DFT results

Within GGA-PBEsol, rock-salt yttrium nitride (Fm-3m) is found to have a cell volume (8 atoms) of 114.0 Å³.
Within PET-OMAD-S (machine-learned potential), MgPb2S3 (P3m1) is found to have a cell volume of 353.4 Å³ and a number of atoms in the cell of 12.
SrNa2SiSSe3 (Cm) was studied in MACE-MPA-0 (machine-learned potential), where its cell volume equals 397.7 Å³ and its number of formula units Z equals 2.
Ti2Ni3CuAl2 (P3m1) was studied in r²SCAN, where its cell volume (Z = 1) equals 106.1 Å³.
Within r2SCAN+rVV10, CrTa2Te2Se4 (Pc) is found to have a cell volume of 424.3 Å³ and a number of formula units Z of 2.
ZrS3 (zirconium trisulfide) (P21/m) was studied in HSE06+D3, where its cell volume equals 168.8 Å³, its number of atoms in the cell equals 8 and its volume per atom equals 21.10 Å³.
Within r2SCAN+D3(BJ)-ATM, LiBiTi2O6 (P4mm) is found to have a cell volume (10 atoms) of 124.8 Å³.
Within GGA-PBEsol, Y2RhZn6 (P-3m1) is found to have a cell volume (Z = 1) of 152.8 Å³.
hcp lithium was studied in SevenNet-0 (machine-learned potential), where its cell volume equals 40.26 Å³ and its number of atoms in the cell equals 2.
TiV5Si2 (P-4m2) was studied in r²SCAN, where its cell volume equals 105.8 Å³ and its number of atoms in the cell equals 8.
Within GGA-PBEsol, alpha-lithium aluminate (R-3m) is found to have a cell volume (hexagonal axes) of 96.51 Å³, a number of formula units Z of 3 and a volume per atom of 8.042 Å³.
HgIn4Sb4S (R3m) was studied in GGA-PBEsol, where its cell volume (hexagonal axes, 30 atoms) equals 987.5 Å³ and its volume per atom equals 32.92 Å³.
Cu4NiTiSe4 (I-4) was studied in r2SCAN+rVV10, where its cell volume (Z = 2) equals 351.8 Å³.
CsKNaLuF6 (I-4) was studied in HISS+SOC, where its cell volume (20 atoms) equals 348.5 Å³.
LaMnPb (P4/nmm) was studied in GGA-PBEsol (remark: not the ground state), where its cell volume equals 155.4 Å³, its number of atoms in the cell equals 6 and its volume per atom equals 25.90 Å³.
Within r²SCAN, Ti4NiZn (P4/mmm) is found to have a cell volume of 91.56 Å³ and a number of atoms in the cell of 6.
Within MACE-MPA-0 (machine-learned potential), ZrNi2Al (Fm-3m) is found to have a cell volume (16 atoms) of 230.2 Å³.
Nb11Ta (Cmmm) was studied in MACE-MPA-0 (machine-learned potential) (remark: doubtful: it relaxed to a cell whose proportions differ from the given one's by over 8%), where its cell volume equals 438.5 Å³, its number of formula units Z equals 2 and its volume per atom equals 18.27 Å³.
Within GGA-PBEsol, MgLa2O4 (Cmce) is found to have a cell volume (Z = 4) of 378.8 Å³ and a volume per atom of 13.53 Å³.
KLiBe2P2 (C2/m) was studied in r2SCAN+rVV10, where its cell volume equals 204.1 Å³ and its number of atoms in the cell equals 12.
Au2CuZrTe4 (I-42m) was studied in PET-MAD-S 1.6 (machine-learned potential), where its cell volume (16 atoms) equals 483.7 Å³.
LiCd7 (Fm-3m) was studied in r²SCAN, where its cell volume equals 671.4 Å³, its number of formula units Z equals 4 and its volume per atom equals 20.98 Å³.
Within r²SCAN, CaMo (P4/nmm) is found to have a cell volume (8 atoms) of 231.0 Å³.
MgHg3SeTe3 (R3m) was studied in r²SCAN, where its cell volume (hexagonal axes) equals 805.4 Å³, its number of atoms in the cell equals 24 and its volume per atom equals 33.56 Å³.
Within r²SCAN, BaAl2Si2 (Pnma) is found to have a cell volume (Z = 4) of 468.6 Å³ and a volume per atom of 23.43 Å³.
Within r²SCAN, high-temperature copper(I) cyanide is found to have a cell volume (hexagonal axes, 9 atoms) of 146.4 Å³.
Mg2SSe (Fmmm) was studied in GGA-PBEsol, where its cell volume (64 atoms) equals 1202 Å³ and its volume per atom equals 18.77 Å³.
Within DFT-LDA, Pb2SnS3 (P21/m) is found to have a cell volume (Z = 2) of 293.1 Å³.
Sr5Si2P (I4/mcm) was studied in r²SCAN, where its cell volume (Z = 4) equals 988.5 Å³ and its volume per atom equals 30.89 Å³.
YBiZrO5 (R3m) was studied in r2SCAN+rVV10, where its cell volume (hexagonal axes) equals 319.2 Å³, its number of atoms in the cell equals 24 and its volume per atom equals 13.30 Å³.
Within r²SCAN, LiBiPb2O6 (P4/mmm) is found to have a cell volume of 147.4 Å³ and a number of atoms in the cell of 10.
CdZnSSe (P3m1) was studied in SevenNet-0 (machine-learned potential), where its cell volume equals 99.47 Å³ and its number of formula units Z equals 1.